First-principles data

LiBa2GeH (P21/m) was studied in r²SCAN+rVV10, where its formation energy from the elements equals -0.56 eV atom⁻¹.
Within r²SCAN, Sb substituting for Hf in tetragonal SrHfO3 (I4/mcm) (1 in 6) is found to have a lattice parameter a of 5.754 angstrom, a lattice constant c of 8.323 angstrom, an average distance from the dopant site to its 6 nearest neighbors of 2.116 angstrom and a volumetric strain based on volume per atom of 0.747 %.